Computed values

compound; symmetry; method; unscreened plasma frequency [eV]; rms Fermi velocity ⟨v_F²⟩^(1/2) [×10⁵ m/s]; ρ0 × λ [×10⁻¹⁶ Ω m²]; ωp,min [eV]; highest plasma frequency ωp in any direction [eV]; electrical resistivity times electron mean free path (ρ·λ) for transport along the best axis [×10⁻¹⁶ Ω m²]
AsCNbV; P6_3mc; r2SCAN; 4.49; 4.78; 12.1; 4.09; 5.19; 9.50
Fe8HfTa3; R3m; r2SCAN; 3.27; 2.57; 13.2; 2.86; 3.45; 11.8
AsRh4Sn3Sr2; P-4m2; r2SCAN; 3.56; 4.66; 19.9; 2.14; 4.09; 15.1
Sr3In3Ga2; Cmcm; r2SCAN; 2.62; 5.45; 39.9; 2.05; 3.49; 22.2
Sc4SiTe3; P2/c; r2SCAN; 2.72; 3.86; 27.3; 2.15; 3.44; 18.1
Ge3Ru2Sr; Cmcm; r2SCAN; 3.72; 4.79; 18.0; 3.55; 3.86; 16.2
GaHfPtRh; I-4m2; r2SCAN; 2.53; 5.71; 46.3; 1.96; 3.39; 28.4
Ti3CoIr2; Cmmm; r2SCAN; 3.05; 3.46; 19.9; 2.74; 3.59; 14.9